First-principles data

According to LDA, C15 TaCr2 has an electronic density of states near the Fermi level (within about 0.4 eV) of 1.092 states/eV per atom. At the r2SCAN level, Ca3Pd2In3Ge (space group No. 189) shows a shortest Pd–In bond length of 2.84 Å, a shortest In–Ge bond length of 2.89 Å and a shortest Ca–Ge bond length of 3.09 Å. According to r2SCAN+U, Bi2CoSnO6 (space group P21/c) has a number of electrons in occupied 5s states per Sn atom of 0.6, a normalized first moment of the occupied Sn 5s projected density of states about the VBM of -7.02 eV, a number of electrons in occupied 5p states per Sn atom of 0.9, a normalized first moment of the occupied Sn 5p projected density of states about the VBM of -4.64 eV, a number of electrons in occupied 2p states per O atom of 5.1 and a normalized first moment of the occupied O 2p projected density of states about the VBM of -2.92 eV. According to r2SCAN+SOC, electrons in the conduction band of ordered SnSe0.5S0.5 (space group No. 31) (remark: The undoped crystal's own electrons and holes change the coefficient by 10 μV/K or more up to 10¹⁸ per cm³ at 900 K, and the second set's often at heavier doping and lower temperature too. Those values hang on the gap, and on giving electrons and holes the same relaxation time. r2SCAN usually makes a gap too narrow. HSE06 gives these bands a gap of 1.01 eV) has a highest power factor normalised by the relaxation time at 300 K with a Seebeck coefficient of magnitude no less than 100 microvolts per K of 4.5 ×10¹⁰ W/(m K² s).